Simulation summary

GW (G0W0 from r²SCAN) gives Rb4OBr2 in I4/mmm, #139 a theoretical energy gap of 2.56 eV. r²SCAN predicts that Ga2Mn2Cr3 in R-3m, #166 has a theoretical energy gap of 0.00 eV. r²SCAN gives Sc3Ni2Zn3 in P-62m a theoretical energy gap of 0.00 eV. DSH gives Bi2Si3S9 in P63/m, #176 a theoretical energy gap of 3.10 eV. r²SCAN+rVV10 gives BiCu2InSe4 in I-42m a theoretical energy gap of 0.82 eV. HSE06 gives CeLi3Te3 in R-3, #148 a theoretical energy gap of 2.62 eV. OFR2 predicts that MoTi3HfC5 in R3m, #160 has a theoretical energy gap of 0.00 eV. r²SCAN+rVV10 gives Tl3Sr2CeSe6 in C2/m a theoretical energy gap of 0.00 eV.